First-principles data

r2SCAN run on gold cadmium antimonide Au4CdSb3 (space group Cmmm, #65) finished: cell volume V = 365.9 Å³, number of formula units Z = 2, volume per atom = 22.87 Å³
PBEsol run on Ti6CrCo5 (space group Cmmm) finished: cell volume V = 305.1 Å³, number of formula units Z = 2, volume per atom = 12.71 Å³
LDA run on cadmium indium bismuth telluride CdInBiTe (space group R3m, #160) finished: cell volume V (hexagonal axes) = 414.4 Å³, number of atoms in the cell = 12
r2SCAN run on Cu4NiIn3Te8 (space group P-4) finished: cell volume V = 460.2 Å³, number of atoms in the cell = 16
LDA run on Si4GeC3 (space group P-43m) finished: cell volume V = 98.13 Å³, number of atoms in the cell = 8, volume per atom = 12.27 Å³
r2SCAN+rVV10 run on In-Ga-Bi compound InGaBi2 (space group I-42d, #122) finished: cell volume V = 553.6 Å³, number of formula units Z = 4
PBEsol run on Fe-Pt-Pd-Ni compound Fe5PtPdNi3 (space group Amm2, #38) finished: cell volume V (20 atoms) = 236.2 Å³
r2SCAN+rVV10 run on praseodymium gallium telluride PrGaTe2 (space group Pmc21, #26) finished: cell volume V (16 atoms) = 485.6 Å³
GFN1-xTB (tight binding) run on InGa2Al2P5 (space group I-4m2) finished: cell volume V = 453.0 Å³, number of atoms in the cell = 20
BEEF-vdW run on cesium sodium arsenide CsNa5As2 (space group Immm, #71) finished: cell volume V (16 atoms) = 548.7 Å³
PET-OMAD-S (machine-learned potential) run on Ba-Sr-Zn-In compound BaSrZn2In2 (space group Cm, #8) finished: cell volume V = 322.5 Å³, number of formula units Z = 2
PBE run on La4InSnPb4 (space group P4/m) finished: cell volume V = 325.0 Å³, number of formula units Z = 1, volume per atom = 32.50 Å³
PBEsol run on Mg4PdCu3 (space group P4/mmm) finished: cell volume V = 121.6 Å³, number of atoms in the cell = 8
PET-OMAD-S (machine-learned potential) run on In2PAs (space group P-4m2, #115) finished: cell volume V = 107.1 Å³, number of atoms in the cell = 4
MACE-MPA-0+D3(BJ) (machine-learned potential) run on Ge2SnSiO8 (space group Pm, #6) finished: cell volume V = 117.7 Å³, number of formula units Z = 1
HISS run on Ta-Au compound TaAu4 (space group I4/m, #87) finished: cell volume V = 171.4 Å³, number of formula units Z = 2
MEAM (force field) run on Mn-Co-Ni compound MnCoNi2 (space group F-43m, #216) finished: cell volume V (Z = 4) = 180.5 Å³
PBE run on hafnium tin sulfide Hf5Sn2S12 (space group C2/m, #12) finished: cell volume V (38 atoms) = 1167 Å³
HISS run on beryllium cadmium lead selenide Be2CdPbSe4 (space group I-4, #82) finished: cell volume V (16 atoms) = 377.5 Å³
MACE-MPA-0 (machine-learned potential) run on Ti3TaCo4Si4 (space group Pmm2) finished: cell volume V (12 atoms) = 155.0 Å³, volume per atom = 12.92 Å³
r2SCAN run on MgZn4S5 (space group Imm2) finished: cell volume V = 403.3 Å³, number of formula units Z = 2
PET-OMAD-S (machine-learned potential) run on titanium gallium nitride Ti3GaN (space group Pm-3m, #221) finished: cell volume V = 67.13 Å³, number of formula units Z = 1
PET-OMat-S (machine-learned potential) run on Ti-W compound TiW3 (space group Cmmm, #65) finished: cell volume V (8 atoms) = 129.6 Å³
r2SCAN run on thallium nickel cobalt selenide TlNiCoSe2 (space group P4/nmm, #129) finished: cell volume V = 205.5 Å³, number of atoms in the cell = 10
r2SCAN run on Pd-Ni compound Pd4Ni5 (space group I4/m, #87) finished: cell volume V (Z = 2) = 232.3 Å³
BEEF-vdW run on strontium calcium gallium nitride Sr2CaGaN3 (space group P4/mmm, #123) finished: cell volume V = 133.8 Å³, number of formula units Z = 1
PBE+D3(BJ) run on RbMg2AsSe (space group I-4m2, #119) finished: cell volume V (10 atoms) = 316.4 Å³
r2SCAN+rVV10 run on cesium rubidium bismuth antimonide CsRbBiSb (space group P212121, #19) finished: cell volume V (16 atoms) = 725.6 Å³
r2SCAN run on RaPdBr6 (space group R-3m) finished: cell volume V (hexagonal axes) = 759.4 Å³, number of formula units Z = 3
MACE-MPA-0 (machine-learned potential) run on yttrium indium aluminum nitride YInAlN3 (space group P3m1, #156) finished: cell volume V (Z = 1) = 72.55 Å³
PBE+D3(BJ) run on niobium sulfide NbS2 (space group R-3m, #166) finished: cell volume V (hexagonal axes, 9 atoms) = 170.1 Å³, volume per atom = 18.90 Å³
PBE run on OsSb2 (space group Pnnm) finished: cell volume V (Z = 2) = 132.4 Å³, volume per atom = 22.06 Å³